Within r2SCAN meta-GGA, YbAu (space group Pm-3m) is found to have an imaginary part of the interband dielectric function at 0.5 eV of 75, an imaginary part of the interband dielectric function at 0.75 eV of 91, an imaginary part of the interband dielectric function at 1 eV of 20, an imaginary part of the interband dielectric function at 1.25 eV of 11, an imaginary part of the interband dielectric function at 1.5 eV of 7.6 and an imaginary part of the interband dielectric function at 2 eV of 5.2.

monoclinic IrLa$_{2}$O$_{6}$ (space group P2$_{1}$/c) was studied in r2SCAN shifted to the HSE06 gap, where its long-wavelength refractive index equals 2.39, its ε$_{∞}$ equals 5.70, its refractive index n (λ = 589 nm) equals 2.87, its double refraction at long wavelengths equals 0.093, its birefringence Δn at 589 nm equals 0.284 and its direct absorption edge (α = 1 μm⁻¹) equals 2.16 eV.

Within r2SCAN with HSE06's shift, melt-quenched amorphous SiYBAlO$_{x}$ (Si:Y:B:Al = 50:24:18:8) (remark: a learned potential made the glass) is found to have a computed Tauc-plot optical bandgap of 6.77 eV and a n(633 nm) of 1.635.

Within r2SCAN+U+rVV10, triclinic Na$_{2}$Ni(C$_{5}$O$_{5}$)$_{2}$·6H$_{2}$O (space group P-1) is found to have a Ni NQCC (absolute value) of 18.2 MHz and a highest pure quadrupole resonance frequency of nickel of 10.1 MHz.